Computed values

Q: What does r2SCAN+U give for monoclinic Ba3Hf2VO9 (space group C2/m)?
A: The shear modulus μ is 107 GPa, the modulus of elasticity is 265 GPa, the Poisson's ratio (μ) is 0.24, the ρ_calc is 7.74 g/cm^3, the bulk modulus of elasticity is 166 GPa and the elastic anisotropy index Aᵁ is 0.02.

Q: What does r2SCAN+rVV10 give for trigonal ordered EuI1.5Br0.5 (space group P3m1)?
A: The shear modulus μ is 7.1 GPa, the modulus of elasticity is 18.2 GPa, the Poisson's ratio (μ) is 0.28, the ρ_calc is 5.13 g/cm^3, the bulk modulus of elasticity is 13.5 GPa and the elastic anisotropy index Aᵁ is 0.33.

Task: estimate the r2SCAN result for Sr2Al2O5 (space group Ima2).
Answer: shear modulus μ 63.7 GPa, modulus of elasticity 166 GPa, Poisson's ratio (μ) 0.30, ρ_calc 4.59 g/cm^3, bulk modulus of elasticity 139 GPa and elastic anisotropy index Aᵁ 1.0

Task: estimate the r2SCAN result for orthorhombic La3Ni6Zn5 (space group Immm).
Answer: shear modulus μ 25 GPa and modulus of elasticity 70 GPa